Within r2SCAN, Cu3VTeS3 (space group R3m, No. 160) (temp. 600 K) is found to have a lattice thermal conductivity of 3.5 W/(m K), an isotopically pure lattice thermal conductivity of 3.5 W/(m K), a lattice thermal conductivity in 100 nm grains of 2.1 W/(m K), a lattice thermal diffusivity of 1.8 mm²/s, an isochoric heat capacity of 1.93 MJ/(m³ K) and a heat capacity weighted anharmonic linewidth percent of frequency of 4.2.
Within r2SCAN+rVV10, Mn2PtS6 (space group C2/m, No. 12) (temp. 600 K) is found to have a lattice thermal conductivity of 15 W/(m K), an isotopically pure lattice thermal conductivity of 16 W/(m K), a lattice thermal conductivity in 100 nm grains of 9.5 W/(m K), a lattice thermal diffusivity of 7.4 mm²/s, an isochoric heat capacity of 2.10 MJ/(m³ K) and a heat capacity weighted anharmonic linewidth percent of frequency of 0.80.
CuNi2IrO6 (space group R3, No. 146) (temp. 600 K) was studied in r2SCAN+U (remark: metallic, and in good metals electrons carry most of the heat; the lattice part leaves out scattering by electrons, so may be too high), where its lattice thermal conductivity (a) equals 4.2 W/(m K), its lattice thermal conductivity (b) equals 4.2 W/(m K) and its lattice thermal conductivity (c) equals 4.2 W/(m K).
CaAl12Si4O27 (space group P-3, No. 147) (temp. 300 K) was studied in r2SCAN, where its lattice thermal conductivity (a) equals 8.9 W/(m K), its lattice thermal conductivity (b) equals 8.9 W/(m K) and its lattice thermal conductivity (c) equals 9.6 W/(m K).